Calculated properties

VWN₂ (vanadium tungsten nitride) [Pmm2, #25] was studied in PET-OMAD-S (machine-learned potential), where its cell volume V equals 37.11 Å³, its number of formula units Z equals 1 and its volume per atom equals 9.278 Å³. Within DFT (r2SCAN), Mg2NbPd3 [P4/mmm] is found to have a cell volume V (6 atoms) of 94.50 Å³. Within hybrid DFT (HSE06), SrCu₂Sn₂ intermetallic [C2/m, #12] is found to have a cell volume V (10 atoms) of 226.4 Å³. Sr2AuUS5 [Cmc21] was studied in DFT (r2SCAN), where its cell volume V (36 atoms) equals 872.3 Å³. Within DFT (r2SCAN), Zn2Si5O12 [P2] is found to have a cell volume V of 254.4 Å³ and a number of formula units Z of 1. ZrSi2CGe2 [Cm] was studied in DFT (PBE), where its cell volume V equals 219.5 Å³, its number of atoms in the cell equals 12 and its volume per atom equals 18.29 Å³. Within MACE-MPA-0 (machine-learned potential), Nb₂SnO₆ (niobium tin oxide) [C2/c, #15] is found to have a cell volume V of 493.4 Å³ and a number of atoms in the cell of 36. Within DFT (r2SCAN), Pt [Fm-3m] is found to have a cell volume V of 61.32 Å³ and a number of atoms in the cell of 4. Within r2SCAN+rVV10, Nb5Te2S2 [C2/m] is found to have a cell volume V (18 atoms) of 342.5 Å³. Within DFT (PBEsol), ZnSiN₂ [P3m1, #156] is found to have a cell volume V of 41.84 Å³ and a number of atoms in the cell of 4. Li₃Hg intermetallic [P6/mmm, #191] was studied in DFT (r2SCAN), where its cell volume V equals 71.00 Å³ and its number of formula units Z equals 1. NbS₂ (niobium sulfide) [P4₂/mnm, #136] was studied in DFT (PBEsol), where its cell volume V (6 atoms) equals 118.6 Å³. MoAl₅ intermetallic [R3̄c, #167] was studied in DFT (PBEsol), where its cell volume V (hexagonal axes, Z = 6) equals 548.3 Å³. Bi8Ge6O23(O2) [P1] was studied in HSEsol, where its cell volume V equals 586.2 Å³, its number of formula units Z equals 1 and its volume per atom equals 15.03 Å³. Within DFT (r2SCAN), hcp Ni [P63/mmc] is found to have a cell volume V (2 atoms) of 21.13 Å³ and a volume per atom of 10.56 Å³. Au₈Al intermetallic [I4/mmm, #139] was studied in SevenNet-l3i5 (machine-learned potential), where its cell volume V equals 319.3 Å³, its number of atoms in the cell equals 18 and its volume per atom equals 17.74 Å³.